First-principles data

At the PBEsol level, Ti$_3$Mg$_5$ (Pmmm, orthorhombic) shows a conventional cell volume of 155.2 Å³ and a number of atoms in the cell of 8. According to MACE-MPA-0 (machine-learned potential), Zr$_2$MoN$_3$ (I4/mmm, tetragonal) has a conventional cell volume of 140.2 Å³, a number of atoms in the cell of 12 and a volume per atom of 11.68 Å³.